DFT results

Task: estimate the r2SCAN with HSE06 band edges result for the point defect Ge_P in silver phosphide (Ag2P3) (space group C2/m) (4i site at (0.32, 0, 0.03), under the growth conditions most favorable for the defect).
Answer: energy of formation for net charge 0 with the electron chemical potential at the VBM 1.14 eV and energy of formation for net charge -1 with the electron chemical potential at the VBM 1.17 eV